Computed values

When Y2CuAu (No. 225) is calculated with PBE, the unit cell volume (16 atoms) is 357.8 Å³. When BSi2Sb (I-42d) is calculated with PBEsol, the volume of the conventional unit cell is 291.9 Å³, the number of atoms in the cell is 16 and the volume per atom is 18.24 Å³. When AlSe2 (No. 2) is calculated with LDA, the volume of the unit cell (Z = 2) is 148.0 Å³ and the volume per atom is 24.67 Å³. When defect chalcopyrite CdAl2Se4 (No. 82) is calculated with PBEsol, the unit cell volume is 354.2 Å³, the number of atoms in the cell is 14 and the volume per atom is 25.30 Å³. When U2Co2In (No. 127) is calculated with r²SCAN, the conventional cell volume (10 atoms) is 187.5 Å³. We ran MS2 on cubic BaFeO3 (No. 221) and found that its cell volume (5 atoms) is 59.84 Å³ and its volume per atom is 11.97 Å³. When Sn5Ge10Si (No. 156) is calculated with GFN1-xTB (tight binding), the unit-cell volume is 426.7 Å³ and the number of formula units Z is 1. We ran PBEsol on Ti3SiO8 (No. 12) and found that its unit-cell volume is 232.9 Å³ and its number of atoms in the cell is 24. When Al4Te2SeS (No. 160) is calculated with rVV10, the volume of the conventional unit cell (hexagonal axes) is 667.3 Å³ and the number of formula units Z is 3. We ran r²SCAN on NdAl2Ge2 (P-3m1) and found that its unit cell volume (5 atoms) is 108.2 Å³ and its volume per atom is 21.64 Å³. When CdInSbSe (R3m) is calculated with PBEsol, the unit cell volume (hexagonal axes) is 378.8 Å³, the number of formula units Z is 3 and the volume per atom is 31.56 Å³. We ran r2SCAN+U on KV(SO4)2 (No. 12) and found that its unit cell volume is 331.9 Å³ and its number of atoms in the cell is 24. We ran r²SCAN on LaSbSe (No. 62) and found that its cell volume V (12 atoms) is 340.3 Å³ and its volume per atom is 28.36 Å³. We ran MACE-MPA-0 (machine-learned potential) on HfNbIr2O8 (No. 12) and found that its unit-cell volume is 285.2 Å³ and its number of atoms in the cell is 24. When MgV2O6 (No. 12) is calculated with PET-OMat-S (machine-learned potential), the unit-cell volume is 248.8 Å³, the number of atoms in the cell is 18 and the volume per atom is 13.82 Å³. When HfTiMnPd (No. 99) is calculated with PBEsol, the volume of the conventional unit cell (4 atoms) is 60.54 Å³.